| Compound | Space group | Method | Result |
|---|---|---|---|
| La2Fe2Sn2C | C2/m | r²SCAN | first-neighbor distance r(Fe–C) 1.81 angstrom; first-neighbor distance r(Fe–Sn) 2.59 angstrom; first-neighbor distance r(La–C) 2.82 angstrom |
| C16H18AuCl2NO2 | P-1 | r2SCAN+rVV10 | first-neighbor distance r(H–C) 1.08 angstrom; first-neighbor distance r(C–O) 1.23 angstrom; first-neighbor distance r(N–C) 1.33 angstrom; C–C nearest-neighbor distance 1.38 angstrom; first-neighbor distance r(C–Cl) 1.77 angstrom; first-neighbor distance r(Au–C) 2.00 angstrom |
| MnW3(PO4)6 | R3 | r2SCAN+U | first-neighbor distance r(P–O) 1.47 angstrom; first-neighbor distance r(W–O) 1.89 angstrom; first-neighbor distance r(Mn–O) 2.11 angstrom |
| Ti3Fe2Sn3 | P-62m | r²SCAN | first-neighbor distance r(Ti–Fe) 2.67 angstrom; first-neighbor distance r(Fe–Sn) 2.68 angstrom |
| titanium monosulphide (TiS) | Pnma | r²SCAN | first-neighbor distance r(Ti–S) 2.41 angstrom |
| Rb2Ca(SeO3)2 | R-3m | r²SCAN | first-neighbor distance r(Se–O) 1.70 angstrom; first-neighbor distance r(Ca–O) 2.37 angstrom; first-neighbor distance r(Rb–O) 3.00 angstrom |
| Tl2SeOF4 | Cmcm | r2SCAN+rVV10 | first-neighbor distance r(Se–O) 1.62 angstrom; first-neighbor distance r(Se–F) 1.99 angstrom; first-neighbor distance r(Tl–F) 2.70 angstrom |
| HoHS | P-6m2 | r²SCAN | first-neighbor distance r(Ho–H) 2.14 angstrom; first-neighbor distance r(Ho–S) 2.84 angstrom |
| YCuGa2 | R-3m | r²SCAN | first-neighbor distance r(Cu–Ga) 2.47 angstrom; first-neighbor distance r(Y–Ga) 3.00 angstrom |
| La3AuO6 | P2/m | r²SCAN | first-neighbor distance r(Au–O) 2.01 angstrom; first-neighbor distance r(La–O) 2.33 angstrom |
| RbPbMn2I8 | P-3 | r2SCAN+U+rVV10 | first-neighbor distance r(Mn–I) 2.66 angstrom; first-neighbor distance r(Pb–I) 3.14 angstrom; first-neighbor distance r(Rb–I) 4.15 angstrom |
| PtSc4Se2S | P2/m | r²SCAN | first-neighbor distance r(Pt–Sc) 2.62 angstrom; first-neighbor distance r(Sc–S) 2.65 angstrom; first-neighbor distance r(Sc–Se) 2.77 angstrom |
| CaPd3B | Cmcm | r²SCAN | first-neighbor distance r(Pd–B) 2.14 angstrom; first-neighbor distance r(Ca–Pd) 2.95 angstrom |
| Ac5Zr2O12 | C2/m | r²SCAN | first-neighbor distance r(Zr–O) 2.08 angstrom; first-neighbor distance r(Ac–O) 2.51 angstrom |
| MgHfRhCu | F-43m | r²SCAN | first-neighbor distance r(Hf–Rh) 2.75 angstrom; first-neighbor distance r(Mg–Cu) 2.75 angstrom |
| K2Al2Sb2O7 | P-3m1 | r²SCAN | first-neighbor distance r(Al–O) 1.71 angstrom; first-neighbor distance r(Sb–O) 1.95 angstrom; first-neighbor distance r(K–O) 2.90 angstrom |